Calculated properties

According to r2SCAN meta-GGA, the calcium titanium fluoride CaTiF6 (space group C2/m) has a distance to the convex hull of 0.0 meV/atom, a cohesive energy per atom of 5.42 eV atom⁻¹ and a ρ of 2.47 g/cm³.